{"compound": "orthorhombic carbon disulphide (CS2)", "space_group": "Pnma", "method": "r²SCAN+D3(BJ)", "formation energy per atom [eV per atom]": 0.2}